Computed values

According to r²SCAN, tetragonal ZnPtIrHf [I-4m2] has a states at Fermi level with spin-orbit coupling of 0.27 per eV per atom and a cohesive energy with spin-orbit coupling of 5.64 eV/atom.
According to r²SCAN, tetragonal Al2Ir2Co3Ti [P-4m2] has a states at Fermi level with spin-orbit coupling of 0.29 per eV per atom and a cohesive energy with spin-orbit coupling of 5.43 eV/atom.
According to r²SCAN, tetragonal SnGaPd14 [P4/mmm] has a states at Fermi level with spin-orbit coupling of 0.86 per eV per atom.
At the r²SCAN level, tetragonal Sn2MoNb5 [P-4m2] shows a states at Fermi level with spin-orbit coupling of 1.08 per eV per atom.
At the r²SCAN level, cubic AuSr6Ba2 [Fm-3m] shows a states at Fermi level with spin-orbit coupling of 1.03 per eV per atom.
According to r²SCAN, tetragonal Ni2CoW [I-4m2] has a states at Fermi level with spin-orbit coupling of 0.61 per eV per atom and a cohesive energy with spin-orbit coupling of 5.32 eV/atom.
According to r²SCAN, tetragonal Pt4PdCoFe2 [P4mm] has a states at Fermi level with spin-orbit coupling of 0.74 per eV per atom.
At the r²SCAN+rVV10 level, orthorhombic Bi2Ca [Cmcm] shows a states at Fermi level with spin-orbit coupling of 0.31 per eV per atom.
According to r²SCAN, hexagonal Pt2ScGe [P63/mmc] has a states at Fermi level with spin-orbit coupling of 0.33 per eV per atom.
At the r²SCAN level, Nb2RuTe4 [C2/m] shows a states at Fermi level with spin-orbit coupling of 0.39 per eV per atom.
At the r²SCAN level, hexagonal Ga3Pt2RhSc3 [P-62m] shows a states at Fermi level with spin-orbit coupling of 0.64 per eV per atom.
At the r²SCAN level, trigonal Al6Ta10B [P-31m] shows a states at Fermi level with spin-orbit coupling of 0.56 per eV per atom and a cohesive energy with spin-orbit coupling of 6.41 eV/atom.
According to r²SCAN, ScIr7 [Fm-3m] has a states at Fermi level with spin-orbit coupling of 0.63 per eV per atom and a cohesive energy with spin-orbit coupling of 6.48 eV/atom.
According to r²SCAN, rhombohedral Sc2SiTe [R-3m] has a states at Fermi level with spin-orbit coupling of 0.15 per eV per atom.
According to r²SCAN, ZrTiPt [Amm2] has a states at Fermi level with spin-orbit coupling of 0.89 per eV per atom and a cohesive energy with spin-orbit coupling of 5.89 eV/atom.
According to r²SCAN, orthorhombic Ga2PtMg [Cmcm] has a states at Fermi level with spin-orbit coupling of 0.31 per eV per atom.
According to r²SCAN, monoclinic RhCo5Hf6 [C2/m] has a states at Fermi level with spin-orbit coupling of 0.45 per eV per atom and a cohesive energy with spin-orbit coupling of 5.80 eV/atom.
At the r²SCAN+rVV10 level, orthorhombic AuF [Pnma] shows a states at Fermi level with spin-orbit coupling of 0.05 per eV per atom.
According to r²SCAN, orthorhombic PtNiSr2 [Amm2] has a states at Fermi level with spin-orbit coupling of 0.47 per eV per atom.
At the r²SCAN level, tetragonal Ga4AuSr2Ge3 [P-4m2] shows a states at Fermi level with spin-orbit coupling of 0.29 per eV per atom.
According to r²SCAN, orthorhombic PtRhZr4 [Cmmm] has a states at Fermi level with spin-orbit coupling of 0.62 per eV per atom and a cohesive energy with spin-orbit coupling of 6.13 eV/atom.
At the r²SCAN level, tetragonal Sn3AuPt4Sr2 [P-4m2] shows a states at Fermi level with spin-orbit coupling of 0.46 per eV per atom.
According to r²SCAN, orthorhombic Au3Ba4Br [Cmmm] has a states at Fermi level with spin-orbit coupling of 0.33 per eV per atom.
According to r²SCAN, Hf3PdAl3Si2 [P-62m] has a states at Fermi level with spin-orbit coupling of 0.54 per eV per atom.
According to r²SCAN+rVV10, BaMo6Te8 [R-3] has a states at Fermi level with spin-orbit coupling of 0.31 per eV per atom.
At the r²SCAN level, monoclinic SnFe [C2/m] shows a states at Fermi level with spin-orbit coupling of 0.50 per eV per atom.
At the r²SCAN level, cubic Pt6PdLi [Fm-3m] shows a states at Fermi level with spin-orbit coupling of 1.03 per eV per atom.
According to r²SCAN, tetragonal PtBa3O5 [P4/mbm] has a states at Fermi level with spin-orbit coupling of 0.54 per eV per atom.
According to r²SCAN, triclinic Au2Pd4Cr [P1] has a states at Fermi level with spin-orbit coupling of 0.90 per eV per atom.
At the r²SCAN level, MgIn2Sn6 [C2/m] shows a states at Fermi level with spin-orbit coupling of 0.04 per eV per atom.
At the r²SCAN level, orthorhombic PtFe [Pmma] shows a states at Fermi level with spin-orbit coupling of 0.54 per eV per atom and a cohesive energy with spin-orbit coupling of 5.16 eV/atom.
At the r²SCAN level, cubic SnPu3C [Pm-3m] shows a states at Fermi level with spin-orbit coupling of 1.40 per eV per atom.